| compound | symmetry | method | result |
|---|---|---|---|
| ScCu₄In | F4̄3m, No. 216 | LDA | unit cell volume (24 atoms) 326.4 Å³ |
| CuAlF₆ | R3̄, No. 148 | HISS | unit cell volume (hexagonal axes, Z = 3) 263.6 Å³ |
| Zn₃GaAl₃ | R3̄, No. 148 | r2SCAN | unit cell volume (hexagonal axes, Z = 6) 650.2 Å³ |
| Nd₃Y₅Fe₂Zn₂ | F4̄3m, No. 216 | PBE | unit cell volume 2411 Å³; number of formula units Z 8 |
| Ba2CaNBi | P4/mmm | PBEsol | unit cell volume (Z = 1) 151.1 Å³ |
| NbIr | P4/mmm, No. 123 | r2SCANh | unit cell volume 31.42 Å³; number of formula units Z 1 |
| Hf₂Nb₅Tc | P4/mmm, No. 123 | r2SCAN | unit cell volume (Z = 1) 146.7 Å³; volume per atom 18.34 Å³ |
| TlGaTeSe | Ima2, No. 46 | WC | unit cell volume 448.6 Å³; number of formula units Z 4; volume per atom 28.04 Å³ |
| BiRh₃S₆ | Pc, No. 7 | r2SCAN+rVV10 | unit cell volume (Z = 8) 1490 Å³ |
| ThMnSnN | P2₁/m, No. 11 | r2SCAN+rVV10 | unit cell volume (8 atoms) 169.8 Å³ |
| Pb₂OF₂ | P4₂/nmc, No. 137 | r2SCAN+rVV10 | unit cell volume (20 atoms) 372.6 Å³ |
| Ta3Nb4Au2 | C2/m | r2SCAN | unit cell volume (Z = 2) 320.6 Å³; volume per atom 17.81 Å³ |
| Mg₄GaSn₅ | P4/mmm, No. 123 | r2SCAN+rVV10 | unit cell volume 231.1 Å³; number of atoms in the cell 10; volume per atom 23.11 Å³ |
| CsIO3 | R3m | LDA | unit cell volume (hexagonal axes, Z = 3) 267.9 Å³ |
| Ca₂HgGe | Fm3̄m, No. 225 | PBEsol | unit cell volume 390.6 Å³; number of atoms in the cell 16 |
| In₄Co | I4/mmm, No. 139 | HSE06 | unit cell volume (10 atoms) 217.1 Å³ |